Simulation summary

* zinc silicon nitride [R-3m]: DFT-PBEsol Δn (n_e − n_o) 0.158
* silver aluminium selenide [R-3m], on the lattice of AgAlS2: DFT-PBEsol (remark: doubtful: two programs disagree under PBEsol) Δn (n_e − n_o) 0.206